First-principles data

compound  space group  case  theory  remark  result
Mg₂Li₂Sr₃P₄  P-3m1  -  DFT (PBEsol)  -  harmonic average of the effective mass of holes over crystal directions 0.383 mₑ; G_Hill 40.85 GPa; polycrystalline Young's modulus (Hill) 97.13 GPa; elastic modulus C11 112.0 GPa; elastic modulus C12 26.79 GPa
CO₂  Cmce  -  DFT (r2SCAN)  -  harmonic average of the effective mass of holes over crystal directions 2.698 mₑ
ScY₃O₆  R-3  -  LAK  doubtful  harmonic average of the effective mass of holes over crystal directions 1.600 mₑ
RbYSTe  R3m  -  DFT (r2SCAN)  -  harmonic average of the effective mass of holes over crystal directions 0.452 mₑ
SnHf₂S₅Se  Cm  -  r²SCAN+D3(BJ)  doubtful  harmonic average of the effective mass of holes over crystal directions 0.722 mₑ
C₂₆H₁₈N₄Ni  Cmc2₁  at 6 GPa  r²SCAN+rVV10  -  harmonic average of the effective mass of holes over crystal directions 1.588 mₑ
Al₄CSO₃  Cmc2₁  -  DFT (PBEsol)  doubtful  harmonic average of the effective mass of holes over crystal directions 2.618 mₑ
CuBS₂  P2₁  +0.75% uniaxial strain along [001]  DFT (PBEsol)  doubtful: two programs disagree under PBEsol  harmonic average of the effective mass of holes over crystal directions 1.340 mₑ
fcc Ar  Fm-3m  at 4 GPa  r²SCAN+D3(BJ)  doubtful  harmonic average of the effective mass of holes over crystal directions 1.578 mₑ
Al4NP2As  Pmm2  -  DFT (r2SCAN)  doubtful  harmonic average of the effective mass of holes over crystal directions 0.395 mₑ
C₁₆H₁₀ZnN₄O₂  P-1  -  rVV10  -  harmonic average of the effective mass of holes over crystal directions 2.601 mₑ; G_Hill 6.56 GPa; polycrystalline Young's modulus (Hill) 17.62 GPa; Poisson's ratio ν_H in the Hill approximation 0.343
MgSiPSb  I2₁2₁2₁  -  r²SCAN+D4+SOC  -  harmonic average of the effective mass of holes over crystal directions 0.302 mₑ